Calculated properties

Calculations on ZrFe2Sn (space group Fm-3m) with DFT (r2SCAN) yield an average volume per atom of 14.9 Å3/atom.
Calculations on Mn₂RuP₃ (space group Pnma) with DFT (r2SCAN) yield an average volume per atom of 12.9 Å3/atom.
With r²SCAN shifted to the HSE06 gap+SOC, we obtain for Bi2O3 (space group P-3m1) a calculated optical absorption onset relative to Eg of 0.48 eV, a direct absorption edge (α = 10 μm⁻¹) of 2.61 eV, a direct optical absorption coefficient α at λ = 589 nm of 0.00 per μm and a limiting efficiency of a 0.5-micrometre-thick solar cell based on the direct absorption spectrum of 14.1 %.
With HSE06+SOC, we obtain for electrons in Cs2SrV4O12 (space group P4/mmm) a thermopower at 900 K for a doping level of 1e+18 cm⁻³ of -770 uV/K, a thermopower at 900 K for a doping level of 1e+19 cm⁻³ of -571 uV/K, a thermopower at 900 K for a doping level of 1e+20 cm⁻³ of -374 uV/K and a thermopower at 900 K for a doping level of 1e+21 cm⁻³ of -184 uV/K.
Calculations on AgAlS₂ (silver aluminium sulfide) (space group P3m1) ((112̄0) in-plane biaxial strain of +1.5%, no out-of-plane cell relaxation) with DFT (PBEsol) yield a minimum optical phonon frequency ω_min at the Γ point (imaginary modes negative) of 33.27 1/cm, a mean electronic dielectric constant ε∞ of 8.013 and an orientationally averaged refractive index in the long-wavelength limit of 2.831. When unstrained AgAlS2 (chalcopyrite, I-42d) is measured, the refractive index is 2.3.
Calculations on Hg2Zn3CdS2Se4 (space group P1) with DFT-LDA (remark: doubtful: the gap is so narrow that the bands may be inverted) yield an electron effective mass of 0.04 m_0.
Calculations on Sc4SbTe3 (space group I4/mmm) with r²SCAN-L (remark: doubtful: it includes the strain energy of another functional's geometry) yield a formation energy from the elements of -1.18 eV/atom.
Calculations on AlB₃As₄ (space group R3m) (constrained to the AlB₃P₄ lattice) with DFT (r2SCAN) yield a minimum optical phonon frequency ω_min at the Γ point (imaginary modes negative) of 54.11 1/cm.